PET-MAD-S 1.6 (machine-learned potential) gives PtLa2 (Pnma) a unit cell volume of 339.5 Å³ and a number of formula units Z of 4.